Within DFT-r2SCAN, Sc$_8$FeBi$_2$ [Immm] is found to have a density of states at the Fermi level of 0.74 per eV per atom. C3H8MgN2O6 [P212121] was studied in DFT-HSE06, where its calculated VBM–CBM gap equals 6.82 eV. Ag$_2$HgGeTeS$_3$ [Cm] was studied in HSE06 + SOC, where its Seebeck coefficient S of the undoped material at 600 K equals -419 uV/K and its Seebeck coefficient S of the undoped material at 900 K equals -281 uV/K. Within DFT (LDA), Zn$_2$C [P6$_3$/mmc] (remark: doubtful: it includes the strain energy of another functional's geometry) is found to have a formation energy from the elements of 1.00 eV/atom. Within HSE06 + SOC, holes in zinc tin diarsenide (ZnSnAs$_2$) [P-4m2] is found to have a maximum power factor per unit relaxation time (PF/τ) for Seebeck magnitudes ≥ 100 μV/K at room temperature of 5.5 ×10¹⁰ W/(m K² s), a maximum power factor per unit relaxation time (PF/τ) for Seebeck magnitudes ≥ 100 μV/K at 600 K of 24 ×10¹⁰ W/(m K² s) and a maximum power factor per unit relaxation time (PF/τ) for Seebeck magnitudes ≥ 100 μV/K at 900 K of 52 ×10¹⁰ W/(m K² s). Sc$_2$Cr$_4$Co$_3$C$_3$ [C2/c] was studied in DFT-r2SCAN, where its closest Cr–C contact distance equals 1.93 Å, its closest Sc–C contact distance equals 2.28 Å and its closest Co–Co contact distance equals 2.52 Å. CaMnOS [Cmc21] was studied in DFT-r2SCAN (remark: without LO-TO splitting), where its maximum zone-center phonon frequency (no LO-TO splitting) equals 543 cm-1. Within DFT-r2SCAN, NaLaSb$_2$O$_7$ [Imma] is found to have a modulus of rigidity of 95 GPa and a Young's modulus E of 236 GPa. NbVCP [P6$_3$mc] was studied in DFT-r2SCAN, where its average interband contribution to Im(ε) in the 800–2500 nm range equals 40. Within DFT (LDA), the neutral Se vacancy ($\mathrm{V_{Se}}$) in AsSeCl [C2/m] (36-atom cell) is found to have a calculated largest gap near E$_F$ of 1.057 eV and a calculated energy separation between the highest filled and lowest empty states of 1.057 eV. Within DFT-r2SCAN, NaCd$_2$PuO$_6$ [R3] is found to have an electron density-of-states effective mass of 4.1 m₀, a 300 K effective density of conduction-band states N$_C$ of 2.1e+20 cm⁻³, a spacing of the two lowest conduction bands in the spin channel of the CBM of 0.17 eV, a separation between E$_c$↑ and E$_c$↓ of 0.19 eV, a hole eff. mass of 2.3 m₀ and a density of states effective mass of holes of 3.4 m₀. Within vdW-DF3-opt2, LiInSeS [I212121] is found to have a min. optical phonon freq. at Γ (imag. as negative) of 70.26 cm-1. Within r2SCAN+U shifted to the HSE06 gap, lithium chromium diphosphate (LiCrP$_2$O$_7$) [C2] is found to have an E$_{onset}$ (direct absorption, α = 1/μm) of 5.10 eV, a calculated E$_{onset}$ − E$_g$ of 0.03 eV, an E$_{onset}$ (direct absorption, α = 10/μm) of 6.17 eV, a direct-transition absorption coefficient α(589 nm) of 0.00 per μm and an ideal solar cell efficiency η (thickness L = 0.5 μm, direct absorption) of 0.0 %. AgAu$_3$ZnGa [P2$_1$/m] was studied in DFT-r2SCAN, where its Ag 4d projected DOS at the Fermi level (states/eV per Ag atom) equals 0.046, its Au 5d projected DOS at the Fermi level (states/eV per Au atom) equals 0.072, its Zn 3d projected DOS at the Fermi level (states/eV per Zn atom) equals 0.006, its Ga 4s projected DOS at the Fermi level (states/eV per Ga atom) equals 0.14 and its Ga 4p projected DOS at the Fermi level (states/eV per Ga atom) equals 0.38. Within DFT-r2SCAN, RuSb$_3$O$_7$ [C2] is found to have a density ρ of 6.44 g/cc, a formation energy ΔE$_{cp}$ relative to the most competing phases of 187 meV per atom and an atomization energy per atom of 4.28 eV/atom. Within MS-PBEl, CuSnAsTe [R3m] is found to have an electronic density of states near the Fermi level (within about 0.2 eV) of 0.198 states/eV per atom and an average Fermi velocity of 4.738 10⁵ m/s.